Simulation summary

LaAg2AlPb (space group I41/amd, no. 141) by PET-MAD-S 1.6 (machine-learned potential) → polycrystalline shear wave velocity 1.786 km/s, Debye temperature (elastic) 208.8 K
CaMg5Se6 (space group Cm, no. 8) by MACE-MPA-0 (machine-learned potential) → polycrystalline shear wave velocity 2.196 km/s, Debye temperature (elastic) 241.2 K
Hf3Ta5V4 (space group I4mm) by PET-OMat-S (machine-learned potential) → polycrystalline shear wave velocity 1.617 km/s, Debye temperature (elastic) 208.7 K
Sr8Cd2In2SnSi3 (space group Fmm2, no. 42) by PET-OMAD-S (machine-learned potential) → polycrystalline shear wave velocity 2.079 km/s, Debye temperature (elastic) 217.6 K
Co3CuAl2 (space group P4mm, no. 99) by HSE06 (remark: doubtful: it relaxed to a cell whose proportions differ from the given one's by over 8%) → polycrystalline shear wave velocity 3.167 km/s, Debye temperature (elastic) 449.6 K
IrPdCoNiSi2 (space group Pmm2, no. 25) by r2SCAN → polycrystalline shear wave velocity 2.777 km/s, Debye temperature (elastic) 402.3 K
Hf3ZrO8 (space group P-1, no. 2) by SevenNet-0+D3(BJ) (machine-learned potential) → polycrystalline shear wave velocity 2.832 km/s, Debye temperature (elastic) 437.9 K
AuCuCoSn (space group Pmmm, no. 47) by PBEsol → polycrystalline shear wave velocity 2.021 km/s, Debye temperature (elastic) 277.3 K